Calculated properties

Q: What does HSE06 give for eta-Ti3N2 in R-3m (at 10 GPa)?
A: The lowest optical-branch frequency at the BZ center (negative for an imaginary mode) is 174.5 cm^-1.

Q: What does r²SCAN+D3(BJ) give for tetradymite-type Te2Bi2Se in R-3m?
A: The lowest optical-branch frequency at the BZ center (negative for an imaginary mode) is 37.35 cm^-1.

Task: estimate the SevenNet-0 (machine-learned potential) result for Ag7Sn in Fm-3m, cubic.
Answer: lowest optical-branch frequency at the BZ center (negative for an imaginary mode) 55.39 cm^-1

Q: What does r2SCAN give for V2BC in Amm2, orthorhombic (lattice parameters set to Ti2BC values)?
A: The lowest optical-branch frequency at the BZ center (negative for an imaginary mode) is 198.5 cm^-1.

Q: What does PBEsol give for La2Ag3AuSi4 in C222, orthorhombic (at 3 GPa)?
A: The lowest optical-branch frequency at the BZ center (negative for an imaginary mode) is 78.69 cm^-1.

Q: What does PET-OMAD-S (machine-learned potential) give for PtIn2 in Fm-3m?
A: The lowest optical-branch frequency at the BZ center (negative for an imaginary mode) is 134.9 cm^-1.

Q: What does PBEsol give for Zn2As3Br in C2/c, monoclinic?
A: The lowest optical-branch frequency at the BZ center (negative for an imaginary mode) is 46.95 cm^-1, the ε∞ (isotropic average) is 10.97, the direction-averaged lattice contribution to the thermal conductivity at room temperature is 3.759 W/m-K, the direction-averaged lattice contribution to the thermal conductivity at room temperature with every element isotopically pure is 3.787 W/m-K and the zero-frequency electronic refractive index (directional average) is 3.312.

Task: estimate the PET-OMAD-S+D3(BJ) (machine-learned potential) result for β-BeO.
Answer: lowest optical-branch frequency at the BZ center (negative for an imaginary mode) 151.6 cm^-1